formula, space group, functional, maximum phonon frequency ω_max at Γ (with NAC) [cm-1]
orthorhombic Ti2GdRbO6, "Cmc2_1, no. 36", "r2SCAN, with HSE06's ε∞", 845
KGdCuO3, C2/m, "r2SCAN+U, with HSE06's ε∞", 679